CdGaWO5 (C2/c) was studied in r2SCAN+U, where its effective DOS N_v (T = 300 K) equals 9.9e+19 per cm³, its VB1–VB2 splitting in the spin channel of the VBM equals 0.32 eV and its absolute VBM↑–VBM↓ separation equals 1.96 eV.
Sr2CeNpN4 (No. 10) was studied in DFT-r2SCAN, where its effective DOS N_v (T = 300 K) equals 2.1e+19 per cm³, its VB1–VB2 splitting in the spin channel of the VBM equals 0.17 eV and its absolute VBM↑–VBM↓ separation equals 1.19 eV.
V3O2F6 (P-1) was studied in r2SCAN+U, where its effective DOS N_v (T = 300 K) equals 5.4e+20 per cm³, its VB1–VB2 splitting in the spin channel of the VBM equals 0.03 eV and its absolute VBM↑–VBM↓ separation equals 2.42 eV.
RaCo2F6 (P-31m) was studied in r2SCAN+U, where its effective DOS N_v (T = 300 K) equals 6e+20 per cm³, its VB1–VB2 splitting in the spin channel of the VBM equals 0.00 eV and its absolute VBM↑–VBM↓ separation equals 0.73 eV.
Na3Co2SbO6 (No. 12) was studied in r2SCAN+U, where its effective DOS N_v (T = 300 K) equals 1.4e+21 per cm³, its VB1–VB2 splitting in the spin channel of the VBM equals 0.27 eV and its absolute VBM↑–VBM↓ separation equals 0.11 eV.
Within DFT-r2SCAN, Gd2GeO5 (No. 62) is found to have an effective DOS N_v (T = 300 K) of 3.1e+20 per cm³, a VB1–VB2 splitting in the spin channel of the VBM of 0.01 eV and an absolute VBM↑–VBM↓ separation of 0.06 eV.
C32H28Cl4CuN6O2 (No. 2) was studied in r2SCAN+rVV10, where its effective DOS N_v (T = 300 K) equals 3.1e+20 per cm³, its VB1–VB2 splitting in the spin channel of the VBM equals 0.18 eV and its absolute VBM↑–VBM↓ separation equals 0.22 eV.
Within DFT-r2SCAN, BaCr10S16 (No. 2) is found to have an effective DOS N_v (T = 300 K) of 5.7e+20 per cm³, a VB1–VB2 splitting in the spin channel of the VBM of 0.01 eV and an absolute VBM↑–VBM↓ separation of 0.00 eV.
Within DFT-r2SCAN, CePuO4 (No. 166) is found to have an effective DOS N_v (T = 300 K) of 1.8e+20 per cm³, a VB1–VB2 splitting in the spin channel of the VBM of 0.28 eV and an absolute VBM↑–VBM↓ separation of 1.45 eV.
Na3U3NpN8 (R-3m) was studied in DFT-r2SCAN, where its effective DOS N_v (T = 300 K) equals 6.2e+20 per cm³, its VB1–VB2 splitting in the spin channel of the VBM equals 0.14 eV and its absolute VBM↑–VBM↓ separation equals 0.15 eV.
RbAmGeS4 (No. 4) was studied in r2SCAN+rVV10, where its effective DOS N_v (T = 300 K) equals 3.6e+20 per cm³, its VB1–VB2 splitting in the spin channel of the VBM equals 0.02 eV and its absolute VBM↑–VBM↓ separation equals 0.60 eV.
ZnNiCrO(PO4)2 (No. 62) was studied in r2SCAN+U, where its effective DOS N_v (T = 300 K) equals 2.2e+20 per cm³, its VB1–VB2 splitting in the spin channel of the VBM equals 0.00 eV and its absolute VBM↑–VBM↓ separation equals 0.45 eV.
Within r2SCAN+U, Rb2VF6 (No. 71) is found to have an effective DOS N_v (T = 300 K) of 1.1e+21 per cm³, a VB1–VB2 splitting in the spin channel of the VBM of 2.79 eV and an absolute VBM↑–VBM↓ separation of 2.78 eV.
Within r2SCAN+U+rVV10, KNa2VBr6 (No. 146) is found to have an effective DOS N_v (T = 300 K) of 5.8e+20 per cm³, a VB1–VB2 splitting in the spin channel of the VBM of 0.06 eV and an absolute VBM↑–VBM↓ separation of 0.41 eV.
Within r2SCAN+rVV10, Rb2PuO2Br4 (No. 12) is found to have an effective DOS N_v (T = 300 K) of 4.8e+19 per cm³, a VB1–VB2 splitting in the spin channel of the VBM of 0.24 eV and an absolute VBM↑–VBM↓ separation of 0.33 eV.
Within DFT-r2SCAN, Sr3La2PuN6 (No. 12) is found to have an effective DOS N_v (T = 300 K) of 2.9e+19 per cm³, a VB1–VB2 splitting in the spin channel of the VBM of 0.63 eV and an absolute VBM↑–VBM↓ separation of 0.72 eV.
Within r2SCAN+U, murdochite-type Ni6MnO8 (Fm-3m) is found to have an effective DOS N_v (T = 300 K) of 3.1e+20 per cm³, a VB1–VB2 splitting in the spin channel of the VBM of 0.00 eV and an absolute VBM↑–VBM↓ separation of 0.00 eV.
Na4FeAl3O8 (No. 1) was studied in r2SCAN+U, where its effective DOS N_v (T = 300 K) equals 1.1e+21 per cm³, its VB1–VB2 splitting in the spin channel of the VBM equals 0.01 eV and its absolute VBM↑–VBM↓ separation equals 0.38 eV.
Within r2SCAN+U, Cr3Ti(PO4)6 (No. 1) is found to have an effective DOS N_v (T = 300 K) of 6.7e+20 per cm³, a VB1–VB2 splitting in the spin channel of the VBM of 0.00 eV and an absolute VBM↑–VBM↓ separation of 0.33 eV.
Within r2SCAN+U, V3O3(PO4) (No. 160) is found to have an effective DOS N_v (T = 300 K) of 2.5e+20 per cm³, a VB1–VB2 splitting in the spin channel of the VBM of 0.00 eV and an absolute VBM↑–VBM↓ separation of 2.51 eV.
AmSb3O9 (No. 63) was studied in DFT-r2SCAN, where its effective DOS N_v (T = 300 K) equals 2.1e+21 per cm³, its VB1–VB2 splitting in the spin channel of the VBM equals 0.00 eV and its absolute VBM↑–VBM↓ separation equals 0.97 eV.
Ni2MnV3(PO4)6 (No. 1) was studied in r2SCAN+U, where its effective DOS N_v (T = 300 K) equals 5.5e+20 per cm³, its VB1–VB2 splitting in the spin channel of the VBM equals 0.11 eV and its absolute VBM↑–VBM↓ separation equals 1.69 eV.